First-principles data

When Y replacing Zr neighboring a H interstitial defect in HfO4Zr in Pc, #7 (an ordered alloy) is calculated with DFT-r2SCAN, the metastable transition level ε(0/-) measured from the VBM is 4.58 eV and the metastable transition level ε(-/2-) measured from the VBM is 1.85 eV. When B replacing Si neighboring P replacing Si in sinoite (N2OSi2) is calculated with DFT-r2SCAN (remark: some electrons of B_Si–P_Si(-4) may be the host's own; B_Si–P_Si(-4) may not be converged; the host may rearrange around B_Si–P_Si(-4)), the metastable transition level ε(3-/4-) measured from the VBM is 5.84 eV. We ran DFT-HSE06 on Al replacing Hf neighboring Ti replacing Hf in HfO2 in Pca2_1, #29 (remark: Al_Hf–Ti_Hf(-6) may not be converged) and found that its metastable transition level ε(5-/6-) measured from the VBM is 5.96 eV and its metastable transition level ε(5-/6-) measured down from the CBM is 0.13 eV.